crystal & symmetry & system & functional & remark & result \\
\hline
CaLaGa3S7 & P21 & S vacancy, site 2a at 0.19 0.0 0.11 & r²SCAN with HSE06 band edges & further charges may be stable & zero phonon line (electron capture at charge +2) 1.83 eV; relaxation energy (electron capture at charge +2) 1.20 eV; emission peak if radiative (electron capture at charge +2) 0.63 eV; emission width at 300 K (electron capture at charge +2) 0.59 eV \\
R-Nb2O5 & C2/m & Cl on O's site, site 4i at 0.15 0 0.51 & HSE06 & further charges may be stable & zero phonon line (hole capture at charge 0) 3.56 eV; relaxation energy (hole capture at charge 0) 0.44 eV; mean phonon energy (hole capture at charge 0) 91 meV; lower bound on the Huang Rhys factor (hole capture at charge 0) 4.8; classical barrier to nonradiative capture (hole capture at charge 0) 5.60 eV; emission peak if radiative (hole capture at charge 0) 3.13 eV \\